[hybrid DFT (HSE06)] SrCaSn₂Te₃S (No. 6): unit-cell volume = 262.0 Å³, number of formula units Z = 1, volume per atom = 32.75 Å³
[MS2] manganese(II) bromide (No. 164): cell volume V = 85.26 Å³, number of formula units Z = 1
[DFT-PBE] NaCl-type calcium sulfide: cell volume (8 atoms) = 187.0 Å³
[DFT (r2SCAN)] Sc4O4SeS2 (Amm2): unit-cell volume (22 atoms) = 319.9 Å³